Within r2SCAN, Pr$_3$Tl$_5$ in Cmcm (remark: 4f levels left out) is found to have an E above hull of 0.0 meV per atom, a DOS(E$_F$) of 0.54 per eV per atom, an unenhanced Sommerfeld coefficient γ of 10.16 mJ/(mol K²), a crystallographic density D$_x$ of 10.33 g/cm^3 and a ΔE$_f$ with SOC of -0.550 eV per atom.

BaLa$_5$ in P4/mmm was studied in r2SCAN, where its cohesive energy per atom equals 3.56 eV per atom, its DOS(E$_F$) equals 1.17 per eV per atom, its unenhanced Sommerfeld coefficient γ equals 16.50 mJ/(mol K²) and its crystallographic density D$_x$ equals 5.61 g/cm^3.

La(CN$_2$)Br in P2$_1$/m was studied in r2SCAN, where its molar heat capacity at constant volume at 50 K equals 26.0 J/(mol K), its molar heat capacity at constant volume at 100 K equals 55.5 J/(mol K), its molar heat capacity at constant volume at 200 K equals 82.0 J/(mol K), its molar heat capacity at constant volume at 298 K equals 93.5 J/(mol K), its molar heat capacity at constant volume at 600 K equals 108.5 J/(mol K) and its molar heat capacity at constant volume at 1000 K equals 116.5 J/(mol K).

Within r2SCAN, Sr$_5$MgGa$_4$ in P4/mmm is found to have an E above hull of 103 meV per atom, a cohesive energy per atom of 2.53 eV per atom, a DOS(E$_F$) of 0.58 per eV per atom, an unenhanced Sommerfeld coefficient γ of 13.8 mJ/(mol K²) and a crystallographic density D$_x$ of 4.02 g/cm^3.

LiCo$_5$S$_8$ in F-43m was studied in r2SCAN, where its molar heat capacity at constant volume at 50 K equals 35 J/(mol K), its molar heat capacity at constant volume at 100 K equals 127 J/(mol K), its molar heat capacity at constant volume at 200 K equals 253 J/(mol K), its molar heat capacity at constant volume at 298 K equals 300 J/(mol K), its molar heat capacity at constant volume at 600 K equals 336 J/(mol K) and its molar heat capacity at constant volume at 1000 K equals 344 J/(mol K).

Pd$_8$Pt$_2$Ga in C2/m was studied in r2SCAN, where its E above hull equals 10 meV per atom, its cohesive energy per atom equals 4.47 eV per atom, its DOS(E$_F$) equals 1.26 per eV per atom, its unenhanced Sommerfeld coefficient γ equals 32.7 mJ/(mol K²), its crystallographic density D$_x$ equals 13.34 g/cm^3 and its ΔE$_f$ with SOC equals -0.201 eV per atom.

La$_8$Cu$_2$Au in C2/m was studied in r2SCAN, where its E above hull equals 23 meV per atom, its cohesive energy per atom equals 4.09 eV per atom, its DOS(E$_F$) equals 0.79 per eV per atom, its unenhanced Sommerfeld coefficient γ equals 20.5 mJ/(mol K²), its crystallographic density D$_x$ equals 7.10 g/cm^3 and its ΔE$_f$ with SOC equals -0.217 eV per atom.

Within r2SCAN, RuGe in Pm-3m is found to have an α$_V$/3 (300 K) of 10.11 ppm/°C, a thermodynamic Grüneisen parameter γ$_{th}$ at 300 K of 2.453, a heat capacity C$_p$ at 300 K of 48.16 J/(mol K) and an entropy (298.15 K) of 61.54 J/(mol K).

In the lab, MoSi2 (I4/mmm) shows a standard entropy of 15.539 cal/(mol K) (298 K). alpha-MoSi2 in I4/mmm was studied in r2SCAN, where its lattice vibrational entropy at 50 K equals 0.9 J/(mol K), its lattice vibrational entropy at 100 K equals 8.7 J/(mol K), its lattice vibrational entropy at 200 K equals 34.8 J/(mol K), its lattice vibrational entropy at 298 K equals 57.9 J/(mol K), its lattice vibrational entropy at 600 K equals 105.6 J/(mol K) and its lattice vibrational entropy at 1000 K equals 142.8 J/(mol K).

Cu$_2$AuSn in Ama2 was studied in r2SCAN, where its E above hull equals 100 meV per atom, its cohesive energy per atom equals 3.58 eV per atom, its DOS(E$_F$) equals 0.26 per eV per atom, its unenhanced Sommerfeld coefficient γ equals 2.44 mJ/(mol K²), its crystallographic density D$_x$ equals 11.48 g/cm^3 and its ΔE$_f$ with SOC equals 0.031 eV per atom.

Ba$_7$PdBi$_2$O$_2$ in I4/mmm was studied in r²SCAN+rVV10, where its E above hull equals 77 meV per atom, its cohesive energy per atom equals 4.08 eV per atom, its DOS(E$_F$) equals 0.41 per eV per atom, its unenhanced Sommerfeld coefficient γ equals 11.5 mJ/(mol K²), its crystallographic density D$_x$ equals 6.19 g/cm^3 and its ΔE$_f$ with SOC equals -1.500 eV per atom.

CaTe$_2$ in I4/mcm was studied in PBEsol, where its softest optical mode frequency at q = 0 (negative if unstable) equals 36.39 cm⁻¹, its heat capacity C$_p$ at 300 K equals 75.24 J/(mol K) and its entropy (298.15 K) equals 132.09 J/(mol K).

Within r2SCAN, ScPtCu in Cmcm is found to have an E above hull of 66 meV per atom, a cohesive energy per atom of 5.35 eV per atom, a DOS(E$_F$) of 0.43 per eV per atom, an unenhanced Sommerfeld coefficient γ of 3.03 mJ/(mol K²), a crystallographic density D$_x$ of 10.85 g/cm^3 and a ΔE$_f$ with SOC of -0.800 eV per atom.

Within r2SCAN, Fr2UTe3O12 in R-3m is found to have an E above hull of 0.0 meV per atom, a DOS(E$_F$) of 0.09 per eV per atom, an unenhanced Sommerfeld coefficient γ of 4.0 mJ/(mol K²), a crystallographic density D$_x$ of 6.98 g/cm^3 and a ΔE$_f$ with SOC of -1.769 eV per atom.

Within PBEsol+DMFT, MoVS4 in P-6m2 is found to have an electronic specific-heat coefficient γ of 12.444 mJ/(mol K²).

In4AsP3 in P-43m was studied in r²SCAN+rVV10, where its volume V at T = 300 K equals 26.27 Å³ per atom, its density ρ at T = 300 K equals 4.96 g/cm^3, its bulk modulus without zero-point or thermal effects equals 68 GPa, its incompressibility at 0 K equals 67 GPa, its incompressibility at 300 K equals 66 GPa and its constant-pressure heat capacity at 300 K equals 183.2 J/(mol K).

YMg$_2$In in P4/mmm was studied in r2SCAN, where its E above hull equals 44 meV per atom, its cohesive energy per atom equals 2.83 eV per atom, its DOS(E$_F$) equals 0.50 per eV per atom, its unenhanced Sommerfeld coefficient γ equals 4.68 mJ/(mol K²) and its crystallographic density D$_x$ equals 4.30 g/cm^3.

Within r2SCAN, cesium uranyl nitrate (CsUO$_2$(NO$_3$)$_3$) in R-3c is found to have a molar heat capacity at constant volume at 50 K of 101 J/(mol K), a molar heat capacity at constant volume at 100 K of 166 J/(mol K), a molar heat capacity at constant volume at 200 K of 222 J/(mol K), a molar heat capacity at constant volume at 298 K of 261 J/(mol K), a molar heat capacity at constant volume at 600 K of 334 J/(mol K) and a molar heat capacity at constant volume at 1000 K of 370 J/(mol K).

Within PBEsol+DMFT, hexagonal tricobalt nitride (Co3N) is found to have an electronic specific-heat coefficient γ of 41.96 mJ/(mol K²).

CaWB$_4$ in Pbam was studied in r2SCAN, where its E above hull equals 49 meV per atom, its cohesive energy per atom equals 6.18 eV per atom, its DOS(E$_F$) equals 0.08 per eV per atom, its unenhanced Sommerfeld coefficient γ equals 1.14 mJ/(mol K²), its crystallographic density D$_x$ equals 7.02 g/cm^3 and its ΔE$_f$ with SOC equals -0.368 eV per atom.

Within r2SCAN, TiMn$_3$Pd$_{12}$ in P4/mmm is found to have an E above hull of 4 meV per atom, a cohesive energy per atom of 4.42 eV per atom, a DOS(E$_F$) of 0.67 per eV per atom, an unenhanced Sommerfeld coefficient γ of 25.1 mJ/(mol K²) and a crystallographic density D$_x$ of 10.42 g/cm^3.

Within PBEsol+DMFT, Ti$_2$GaN in R-3m is found to have an electronic specific-heat coefficient γ of 5.068 mJ/(mol K²).

Within r2SCAN, Ca$_2$Pd$_6$Ge in P-3m1 is found to have an E above hull of 54 meV per atom, a cohesive energy per atom of 4.27 eV per atom, a DOS(E$_F$) of 0.29 per eV per atom, an unenhanced Sommerfeld coefficient γ of 6.12 mJ/(mol K²) and a crystallographic density D$_x$ of 8.16 g/cm^3.

Within r²SCAN+rVV10, GaBi$_3$ in Pm-3m is found to have an E above hull of 224 meV per atom, a cohesive energy per atom of 2.44 eV per atom, a DOS(E$_F$) of 0.44 per eV per atom, an unenhanced Sommerfeld coefficient γ of 4.12 mJ/(mol K²), a crystallographic density D$_x$ of 10.11 g/cm^3 and a ΔE$_f$ with SOC of 0.234 eV per atom.

RhPd$_2$Pt in P4/mmm was studied in r2SCAN, where its E above hull equals 48 meV per atom, its cohesive energy per atom equals 4.81 eV per atom, its DOS(E$_F$) equals 1.10 per eV per atom, its unenhanced Sommerfeld coefficient γ equals 10.36 mJ/(mol K²), its crystallographic density D$_x$ equals 14.3 g/cm^3 and its ΔE$_f$ with SOC equals 0.024 eV per atom.

Within PBEsol+DMFT, Ta$_2$TiWCo$_8$ in P-4m2 (external pressure of 8 GPa) is found to have an electronic specific-heat coefficient γ of 74.10 mJ/(mol K²).

Within r2SCAN, SrGaF$_5$ in C2/c is found to have a molar heat capacity at constant volume at 50 K of 35.7 J/(mol K), a molar heat capacity at constant volume at 100 K of 79.1 J/(mol K), a molar heat capacity at constant volume at 200 K of 128.1 J/(mol K), a molar heat capacity at constant volume at 298 K of 149.1 J/(mol K), a molar heat capacity at constant volume at 600 K of 167.3 J/(mol K) and a molar heat capacity at constant volume at 1000 K of 171.5 J/(mol K).

Within r2SCAN, Ba2Pt4AgIn3 in P-4m2 is found to have an E above hull of 38 meV per atom, a cohesive energy per atom of 4.37 eV per atom, a DOS(E$_F$) of 0.47 per eV per atom, an unenhanced Sommerfeld coefficient γ of 11.0 mJ/(mol K²), a crystallographic density D$_x$ of 10.37 g/cm^3 and a ΔE$_f$ with SOC of -0.647 eV per atom.

InCoS$_2$ in R-3m was studied in PBEsol+DMFT, where its electronic specific-heat coefficient γ equals 4.300 mJ/(mol K²).

Within r2SCAN, La3Pd2Cu4 in C2/m is found to have an E above hull of 13 meV per atom, a cohesive energy per atom of 4.40 eV per atom, a DOS(E$_F$) of 0.67 per eV per atom, an unenhanced Sommerfeld coefficient γ of 14.31 mJ/(mol K²) and a crystallographic density D$_x$ of 7.66 g/cm^3.

Within r2SCAN, Hf2Mn3Si in P63/mmc is found to have an E above hull of 49 meV per atom, a cohesive energy per atom of 4.92 eV per atom, a DOS(E$_F$) of 0.65 per eV per atom, an unenhanced Sommerfeld coefficient γ of 9.24 mJ/(mol K²), a crystallographic density D$_x$ of 10.11 g/cm^3 and a ΔE$_f$ with SOC of -0.413 eV per atom.

VCrB$_2$ in Amm2 was studied in r2SCAN, where its E above hull equals 1 meV per atom, its cohesive energy per atom equals 5.80 eV per atom, its DOS(E$_F$) equals 0.55 per eV per atom, its unenhanced Sommerfeld coefficient γ equals 5.16 mJ/(mol K²) and its crystallographic density D$_x$ equals 6.03 g/cm^3.